Calculated properties

According to HSE, the (0001) surface plane of CdI2-type SiS2 (top layer S, then Si, from the bulk band edges) has a surface ionization energy of 7.03 eV.